Computed values

[r2SCAN meta-GGA] SbGaS2Se (Cm, monoclinic): cell volume V (Z = 2) = 295.7 Å³
[PET-OMat-S (machine-learned potential)] Ir3Cu4Al5 (Cmm2, orthorhombic): cell volume V = 336.3 Å³, number of formula units Z = 2